DFT results

| Formula | Functional | Remark | Result |
|---|---|---|---|
| amorphous Si57H43 at 1.706 g/cm³ | r2SCAN+rVV10 | a learned potential made the glass | harmonic specific heat at 500 K 1.15 J/g·K; harmonic specific heat at 600 K 1.21 J/g·K |
| a-B33Fe67 | DFT (r2SCAN) | a learned potential made the glass | harmonic specific heat at 100 K 0.224 J/g·K; harmonic specific heat at 150 K 0.336 J/g·K; harmonic specific heat at 200 K 0.410 J/g·K; harmonic specific heat at 250 K 0.461 J/g·K; harmonic specific heat at 300 K 0.495 J/g·K; harmonic specific heat at 400 K 0.538 J/g·K |
| melt-quenched amorphous Si0.45Ba0.3B0.18La0.07O1.575 | r2SCAN+rVV10 | a learned potential made the glass | harmonic specific heat at 100 K 0.221 J/g·K; harmonic specific heat at 150 K 0.305 J/g·K; harmonic specific heat at 200 K 0.371 J/g·K; harmonic specific heat at 250 K 0.425 J/g·K; harmonic specific heat at 300 K 0.469 J/g·K; harmonic specific heat at 400 K 0.536 J/g·K |
| amorphous Fe49Co27B14Al10 | DFT (r2SCAN) | a learned potential made the glass; some cells are partly ordered | harmonic specific heat at 500 K 0.501 J/g·K; harmonic specific heat at 600 K 0.508 J/g·K |
| amorphous 95HfO2–5GeO2 (mol%) | r2SCAN+rVV10 | a learned potential made the glass | harmonic specific heat at 500 K 0.325 J/g·K; harmonic specific heat at 600 K 0.336 J/g·K |
| melt-quenched amorphous Zr0.5La0.3Hf0.2O1.85 | r2SCAN+rVV10 | a learned potential made the glass | harmonic specific heat at 100 K 0.158 J/g·K; harmonic specific heat at 150 K 0.236 J/g·K; harmonic specific heat at 200 K 0.295 J/g·K; harmonic specific heat at 250 K 0.337 J/g·K; harmonic specific heat at 300 K 0.366 J/g·K; harmonic specific heat at 400 K 0.403 J/g·K |
| amorphous Si71P18Ge11 oxide | r2SCAN+rVV10 | a learned potential made the glass | harmonic specific heat at 500 K 0.905 J/g·K; harmonic specific heat at 600 K 0.964 J/g·K |
| a-B16Co24Fe55Ta5 | DFT (r2SCAN) | a learned potential made the glass | harmonic specific heat at 500 K 0.424 J/g·K; harmonic specific heat at 600 K 0.431 J/g·K |
| a-B16Co63Ni21 | DFT (r2SCAN) | a learned potential made the glass | harmonic specific heat at 100 K 0.228 J/g·K; harmonic specific heat at 150 K 0.319 J/g·K; harmonic specific heat at 200 K 0.373 J/g·K; harmonic specific heat at 250 K 0.406 J/g·K; harmonic specific heat at 300 K 0.427 J/g·K; harmonic specific heat at 400 K 0.451 J/g·K |
| melt-quenched amorphous Hf0.55Si0.34Al0.11O1.945 | r2SCAN+rVV10 | a learned potential made the glass | harmonic specific heat at 100 K 0.141 J/g·K; harmonic specific heat at 150 K 0.214 J/g·K; harmonic specific heat at 200 K 0.273 J/g·K; harmonic specific heat at 250 K 0.320 J/g·K; harmonic specific heat at 300 K 0.357 J/g·K; harmonic specific heat at 400 K 0.408 J/g·K |
| melt-quenched amorphous Zn0.65Ge0.25Ga0.1O1.3 | r2SCAN+rVV10 | a learned potential made the glass | harmonic specific heat at 100 K 0.231 J/g·K; harmonic specific heat at 150 K 0.328 J/g·K; harmonic specific heat at 200 K 0.401 J/g·K; harmonic specific heat at 250 K 0.456 J/g·K; harmonic specific heat at 300 K 0.497 J/g·K; harmonic specific heat at 400 K 0.550 J/g·K |
| melt-quenched amorphous B–N–H (46 at.% B, 27 at.% N and 27 at.% H, 2.363 g/cc) | r2SCAN+rVV10 | a learned potential made the glass; the glass is under strong stress | harmonic specific heat at 100 K 0.152 J/g·K; harmonic specific heat at 150 K 0.337 J/g·K; harmonic specific heat at 200 K 0.552 J/g·K; harmonic specific heat at 250 K 0.773 J/g·K; harmonic specific heat at 300 K 0.985 J/g·K; harmonic specific heat at 400 K 1.35 J/g·K |
| amorphous Ge5S50Te45 | r2SCAN+rVV10 | a learned potential made the glass | harmonic specific heat at 100 K 0.217 J/g·K; harmonic specific heat at 150 K 0.257 J/g·K; harmonic specific heat at 200 K 0.279 J/g·K; harmonic specific heat at 250 K 0.293 J/g·K; harmonic specific heat at 300 K 0.301 J/g·K; harmonic specific heat at 400 K 0.310 J/g·K |
| melt-quenched amorphous Ge14S16Se50Si20 | r2SCAN+rVV10 | a learned potential made the glass | harmonic specific heat at 500 K 0.395 J/g·K; harmonic specific heat at 600 K 0.400 J/g·K |
| melt-quenched amorphous Zn0.79Al0.21O1.105 | r2SCAN+rVV10 | a learned potential made the glass | harmonic specific heat at 100 K 0.242 J/g·K; harmonic specific heat at 150 K 0.348 J/g·K; harmonic specific heat at 200 K 0.430 J/g·K; harmonic specific heat at 250 K 0.492 J/g·K; harmonic specific heat at 300 K 0.537 J/g·K; harmonic specific heat at 400 K 0.595 J/g·K |
| melt-quenched amorphous B–C–H (25 at.% B, 48 at.% C and 27 at.% H, 2.007 g/cc) | r2SCAN+rVV10 | a learned potential made the glass | harmonic specific heat at 500 K 1.67 J/g·K; harmonic specific heat at 600 K 1.88 J/g·K |
| melt-quenched amorphous Al0.38Hf0.36La0.26O1.68 | r2SCAN+rVV10 | a learned potential made the glass | harmonic specific heat at 100 K 0.148 J/g·K; harmonic specific heat at 150 K 0.222 J/g·K; harmonic specific heat at 200 K 0.281 J/g·K; harmonic specific heat at 250 K 0.326 J/g·K; harmonic specific heat at 300 K 0.359 J/g·K; harmonic specific heat at 400 K 0.403 J/g·K |
| amorphous Si72Al28 oxide | r2SCAN+rVV10 | a learned potential made the glass | harmonic specific heat at 500 K 0.981 J/g·K; harmonic specific heat at 600 K 1.04 J/g·K |
| melt-quenched amorphous Nb0.94Ta0.06O2.5 | r2SCAN+rVV10 | a learned potential made the glass; the cells have voids | harmonic specific heat at 100 K 0.198 J/g·K; harmonic specific heat at 150 K 0.295 J/g·K; harmonic specific heat at 200 K 0.370 J/g·K; harmonic specific heat at 250 K 0.426 J/g·K; harmonic specific heat at 300 K 0.468 J/g·K; harmonic specific heat at 400 K 0.523 J/g·K |
| melt-quenched amorphous La0.38Nb0.34Hf0.28O1.98 | r2SCAN+rVV10 | a learned potential made the glass | harmonic specific heat at 500 K 0.404 J/g·K; harmonic specific heat at 600 K 0.416 J/g·K |
| melt-quenched amorphous La0.49Hf0.31Al0.2O1.655 | r2SCAN+rVV10 | a learned potential made the glass | harmonic specific heat at 100 K 0.154 J/g·K; harmonic specific heat at 150 K 0.221 J/g·K; harmonic specific heat at 200 K 0.271 J/g·K; harmonic specific heat at 250 K 0.307 J/g·K; harmonic specific heat at 300 K 0.334 J/g·K; harmonic specific heat at 400 K 0.367 J/g·K |
| melt-quenched amorphous Al0.55Ca0.26Si0.19O1.465 | r2SCAN+rVV10 | a learned potential made the glass | harmonic specific heat at 100 K 0.266 J/g·K; harmonic specific heat at 150 K 0.429 J/g·K; harmonic specific heat at 200 K 0.564 J/g·K; harmonic specific heat at 250 K 0.672 J/g·K; harmonic specific heat at 300 K 0.758 J/g·K; harmonic specific heat at 400 K 0.878 J/g·K |
| amorphous Sb20Ge15Se65 | r2SCAN+rVV10 | a learned potential made the glass | harmonic specific heat at 500 K 0.283 J/g·K; harmonic specific heat at 600 K 0.285 J/g·K |
| melt-quenched amorphous La0.6Ga0.4O1.5 | r2SCAN+rVV10 | a learned potential made the glass | harmonic specific heat at 100 K 0.185 J/g·K; harmonic specific heat at 150 K 0.259 J/g·K; harmonic specific heat at 200 K 0.312 J/g·K; harmonic specific heat at 250 K 0.349 J/g·K; harmonic specific heat at 300 K 0.375 J/g·K; harmonic specific heat at 400 K 0.406 J/g·K |